Computed values

When SrNi2Cu3 (P6/mmm) is calculated with r²SCAN, the EFG Vzz (Sr) is 6.16 ×10²¹ V/m², the asymmetry parameter of the electric field gradient at Sr is 0.00, the abs(CQ) for Sr is 45.4 MHz, the highest Sr NQR frequency is 7.57 MHz, the EFG Vzz (Ni) is -1.76 ×10²¹ V/m² and the asymmetry parameter of the electric field gradient at Ni is 0.00.